At the QSGW level, MgSc₂HfO₆ [R3̄] shows a theoretical E_g (direct) of 8.187 eV.